DFT results

Q: What does r²SCAN give for SnGe2O6 (C2/c)?
A: The S_vib at 50 K is 12.6 J/(mol K), the S_vib at 100 K is 44.1 J/(mol K), the S_vib at 200 K is 111.6 J/(mol K), the S_vib at 298 K is 168.3 J/(mol K), the S_vib at 600 K is 297.0 J/(mol K) and the S_vib at 1000 K is 404.1 J/(mol K).